HSE gives tetragonal Ba1 In1 Pd2 Sb1 in P4/nmm, tetragonal a calculated energy gap of 0.0 eV.
r²SCAN gives monoclinic trilithium hexafluorogallate a mean Li Bader volume of 3.0 Å3, a mean Ga Bader volume of 6.4 Å3 and a mean F Bader volume of 14.1 Å3.